Calculated properties

In2O3, N migration by the vacancy mechanism, bixbyite, on O's site, paired with a vacancy of O, charge +1 | RPA+ on HSE06's orbitals (remark: this method missed its lab check) | migration energy E_m for 3D transport 1.67 eV